At the r2SCAN meta-GGA level, AgFeO4 (space group I41/a) shows a unit cell volume (24 atoms) of 277.9 Å³ and a volume per atom of 11.58 Å³. At the PET-OMat-S (machine-learned potential) level, Al3AsInP3 (space group Pmm2) shows a unit cell volume (8 atoms) of 182.3 Å³ and a volume per atom of 22.78 Å³. At the vdW-DF3-opt1 level, C6MoSi5 (space group P3m1) shows a unit cell volume (12 atoms) of 130.2 Å³. At the r2SCAN meta-GGA level, CsNaSe (space group P4/nmm) shows a unit cell volume (6 atoms) of 202.3 Å³. At the vdW-DF2 level, FePtNiCu (space group I-4m2) shows a unit cell volume (Z = 2) of 110.9 Å³ and a volume per atom of 13.87 Å³. At the r2SCAN meta-GGA level, AuBiMg2Pd4 (space group R-3m) shows a unit cell volume (hexagonal axes) of 409.4 Å³ and a number of atoms in the cell of 24. At the DFT (PBE) level, MnMoO4 (space group Cmmm) (remark: doubtful) shows a unit cell volume of 125.0 Å³ and a number of formula units Z of 2. At the PET-OMat-S (machine-learned potential) level, Al4Ni2TaTi (space group Pmm2) shows a unit cell volume (8 atoms) of 117.5 Å³. According to PET-OMat-S (machine-learned potential), Ge3Ti5 (space group P63/mcm) has a unit cell volume (Z = 2) of 259.6 Å³. According to DFT (PBEsol), IrNb3Pt2 (space group P4/mmm) has a unit cell volume (Z = 1) of 94.50 Å³. According to r2SCAN meta-GGA, Ge2Rh3Sc3Si (space group P-62m) has a unit cell volume (Z = 1) of 144.7 Å³ and a volume per atom of 16.07 Å³. At the HISS level, LuRhPtAu (space group Pmmm) shows a unit cell volume of 67.24 Å³ and a number of atoms in the cell of 4. According to rVV10+SOC, IrLaP2Ru (space group I-4m2) has a unit cell volume (10 atoms) of 185.5 Å³. According to DFT (PBEsol), Ca2PSbSr (space group P4mm) has a unit cell volume (Z = 1) of 168.2 Å³. According to MACE-MPA-0 (machine-learned potential), orthorhombic-I hafnium dioxide (space group Pbca) has a unit cell volume (Z = 8) of 281.8 Å³. At the r2SCAN meta-GGA level, Mn3Pt2Ni5 (space group Pmmm) shows a unit cell volume (10 atoms) of 126.3 Å³.